| compound | symmetry | theory | result |
|---|---|---|---|
| VRbF4 | Cmmm | r²SCAN+U | mean Bader basin volume (Rb) 27.8 Å³; mean Bader basin volume (V) 7.6 Å³; mean Bader basin volume (F) 15.6 Å³ |
| Pd21Ge8 | I41/a | DFT (r2SCAN) | mean Bader basin volume (Pd) 15.9 Å³; mean Bader basin volume (Ge) 12.6 Å³ |
| Co4LaB4 | P4_2/n | DFT (r2SCAN) | mean Bader basin volume (La) 18.1 Å³; mean Bader basin volume (Co) 10.6 Å³; mean Bader basin volume (B) 8.6 Å³ |
| Sc3Ni4Zn4 | Immm | DFT (r2SCAN) | mean Bader basin volume (Sc) 11.4 Å³; mean Bader basin volume (Ni) 17.6 Å³; mean Bader basin volume (Zn) 15.4 Å³ |
| talc (Mg3Si4O12H2) | P-1 | r²SCAN+rVV10 | mean Bader basin volume (Mg) 4.5 Å³; mean Bader basin volume (H) 3.1 Å³; mean Bader basin volume (Si) 2.7 Å³; mean Bader basin volume (O) 15.6 Å³ |
| Al2Au2Ni3 | R-3m | DFT (r2SCAN) | mean Bader basin volume (Ni) 14.4 Å³; mean Bader basin volume (Au) 20.5 Å³; mean Bader basin volume (Al) 6.2 Å³ |
| In2Nb5 | C2/m | DFT (r2SCAN) | mean Bader basin volume (Nb) 18.1 Å³; mean Bader basin volume (In) 21.2 Å³ |
| Y4N3 | Pm-3m | DFT (r2SCAN) | mean Bader basin volume (Y) 15.7 Å³; mean Bader basin volume (N) 16.6 Å³ |
| GaZnCa2 | P4/mmm | DFT (r2SCAN) | mean Bader basin volume (Ca) 15.1 Å³; mean Bader basin volume (Zn) 31.4 Å³; mean Bader basin volume (Ga) 35.6 Å³ |
| ScHf2Pt2 | P4/mbm | DFT (r2SCAN) | mean Bader basin volume (Sc) 13.6 Å³; mean Bader basin volume (Hf) 14.9 Å³; mean Bader basin volume (Pt) 27.0 Å³ |
| AlCdSbPo | R3m | r²SCAN+rVV10 | mean Bader basin volume (Cd) 25.8 Å³; mean Bader basin volume (Al) 11.4 Å³; mean Bader basin volume (Sb) 48.8 Å³; mean Bader basin volume (Po) 45.8 Å³ |
| C22H12MnO8 | P-1 | r²SCAN+rVV10 | mean Bader basin volume (Mn) 9.8 Å³; mean Bader basin volume (H) 5.5 Å³; mean Bader basin volume (C) 9.5 Å³; mean Bader basin volume (O) 15.3 Å³ |
| ordered In0.5Al0.5PSe4 | P222 | r²SCAN+rVV10 | mean Bader basin volume (In) 21.8 Å³; mean Bader basin volume (Al) 6.1 Å³; mean Bader basin volume (P) 14.9 Å³; mean Bader basin volume (Se) 37.3 Å³ |
| Ra2BiCmO6 | C2/m | DFT (r2SCAN) | mean Bader basin volume (Ra) 27.0 Å³; mean Bader basin volume (Bi) 12.5 Å³; mean Bader basin volume (Cm) 16.2 Å³; mean Bader basin volume (O) 14.7 Å³ |
| CaCoN3 | C2/m | DFT (r2SCAN) | mean Bader basin volume (Ca) 13.3 Å³; mean Bader basin volume (Co) 14.6 Å³; mean Bader basin volume (N) 15.2 Å³ |
| Na2Pb(CO3)2 | R-3 | DFT (r2SCAN) | mean Bader basin volume (Na) 8.4 Å³; mean Bader basin volume (Pb) 23.0 Å³; mean Bader basin volume (C) 3.3 Å³; mean Bader basin volume (O) 16.1 Å³ |
| Ag5Cu2Pd5 | C2/m | DFT (r2SCAN) | mean Bader basin volume (Pd) 16.3 Å³; mean Bader basin volume (Cu) 12.1 Å³; mean Bader basin volume (Ag) 15.6 Å³ |
| Sn2Pd2Rh4B | I4/mmm | DFT (r2SCAN) | mean Bader basin volume (Rh) 15.9 Å³; mean Bader basin volume (Pd) 15.5 Å³; mean Bader basin volume (Sn) 15.6 Å³; mean Bader basin volume (B) 5.5 Å³ |
| MnPdCu6 | P-6m2 | DFT (r2SCAN) | mean Bader basin volume (Mn) 11.4 Å³; mean Bader basin volume (Pd) 15.7 Å³; mean Bader basin volume (Cu) 12.0 Å³ |
| Al3Ir2La2 | C2/m | DFT (r2SCAN) | mean Bader basin volume (La) 22.9 Å³; mean Bader basin volume (Ir) 33.5 Å³; mean Bader basin volume (Al) 11.3 Å³ |
| Cd2Eu5Sb5F | Cmcm | r²SCAN+rVV10 | mean Bader basin volume (Eu) 21.4 Å³; mean Bader basin volume (Cd) 23.4 Å³; mean Bader basin volume (Sb) 39.4 Å³; mean Bader basin volume (F) 14.8 Å³ |
| Mo8Ga40C | R-3 | DFT (r2SCAN) | mean Bader basin volume (Mo) 16.5 Å³; mean Bader basin volume (Ga) 17.4 Å³; mean Bader basin volume (C) 14.9 Å³ |
| Cr2ZnSe2S2 | F-43m | DFT (r2SCAN) | mean Bader basin volume (Zn) 14.1 Å³; mean Bader basin volume (Cr) 10.1 Å³; mean Bader basin volume (Se) 26.1 Å³; mean Bader basin volume (S) 24.1 Å³ |
| Sn2IrLa6 | P-62m | DFT (r2SCAN) | mean Bader basin volume (La) 27.8 Å³; mean Bader basin volume (Ir) 35.2 Å³; mean Bader basin volume (Sn) 42.0 Å³ |